r2SCAN+rVV10 gives a C15 ScNi<sub>2</sub>(100)/wurtz-stannite AgCd<sub>2</sub>GaS<sub>4</sub>(100) stack a shortest film–substrate distance of 2.22 Å and an interface dipole potential of -1.19 eV. r2SCAN+rVV10 gives a monoclinic BiSe<sub>2</sub>(100)/tetragonal BaZrN<sub>2</sub>(001) stack a shortest film–substrate distance of 2.21 Å and an interface dipole potential of 2.54 eV. r2SCAN+rVV10 gives an orthorhombic FeP<sub>2</sub>(101)/cubic ZnGa<sub>2</sub>O<sub>4</sub>(100) stack a shortest film–substrate distance of 1.65 Å and an interface dipole potential of -0.54 eV. r2SCAN+rVV10 gives a hexagonal Co(10-10)/β-Lu<sub>2</sub>Si<sub>2</sub>O<sub>7</sub>(110) stack a shortest film–substrate distance of 2.09 Å and an interface dipole potential of 1.01 eV. r2SCAN+rVV10 predicts that a cubic TiN(100)/orthorhombic SrZrO<sub>3</sub>(010) stack has a shortest film–substrate distance of 2.11 Å and an interface dipole potential of 0.302 eV. r2SCAN+rVV10 gives a tetragonal Ag<sub>2</sub>BaGeS<sub>4</sub>(001)/SiC(100) [F-43m] stack a shortest film–substrate distance of 1.78 Å. r2SCAN+rVV10 gives a cubic FeCo(110)/monoclinic Y<sub>2</sub>Si<sub>2</sub>O<sub>7</sub>(110) stack a shortest film–substrate distance of 2.02 Å and an interface dipole potential of 1.61 eV. r2SCAN+rVV10 gives a tetragonal Mo<sub>2</sub>B(001)/tetragonal WO<sub>3</sub>(001) stack a shortest film–substrate distance of 2.02 Å and an interface dipole potential of -0.84 eV. r2SCAN+rVV10 gives a δ-Ni<sub>2</sub>Si(001)/tetragonal TeO<sub>2</sub>(100) stack a shortest film–substrate distance of 1.59 Å and an interface dipole potential of 0.43 eV. r2SCAN+rVV10 predicts that a cubic C(100)/orthorhombic Sr<sub>3</sub>Sn<sub>2</sub>O<sub>7</sub>(100) stack has a shortest film–substrate distance of 1.25 Å. r2SCAN+rVV10 predicts that a fcc Au(110)/orthorhombic ZnSb(001) stack, lattice match 4 has a shortest film–substrate distance of 2.52 Å and an interface dipole potential of 0.517 eV. r2SCAN+rVV10 predicts that a hexagonal YB<sub>2</sub>(11-20)/trigonal Se(10-10) stack has a shortest film–substrate distance of 2.04 Å and an interface dipole potential of -1.73 eV. r2SCAN+rVV10 predicts that Cmcm ZrSi2(001) on I41/amd ZrSiO4(110) has a shortest film–substrate distance of 1.80 Å and an interface dipole potential of 0.258 eV. r2SCAN+rVV10 gives a cubic LaMg<sub>2</sub>(110)/tetragonal Bi<sub>2</sub>O<sub>2</sub>Te(103) stack a shortest film–substrate distance of 2.00 Å. r2SCAN+rVV10 gives a cubic RuAl(110)/orthorhombic Ca<sub>2</sub>SnO<sub>4</sub>(010) stack a shortest film–substrate distance of 1.80 Å and an interface dipole potential of 0.72 eV. r2SCAN+rVV10 predicts that an orthorhombic SnS(100)/cuprite Cu<sub>2</sub>O(110) stack has a shortest film–substrate distance of 2.15 Å.